DFT results

We ran DFT-r2SCAN on lanthanum magnesium zinc silicide (LaMgZn2Si2) (P-3m1) (remark: metallic, and in good metals electrons carry most of the heat) and found that its bulk over shear modulus is 2.08, its longitudinal sound speed is 5.02 km/s, its transverse sound speed is 2.72 km/s, its mean sound speed is 3.03 km/s, its Debye temperature is 338 K and its minimum lattice thermal conductivity is 0.81 W/(m K).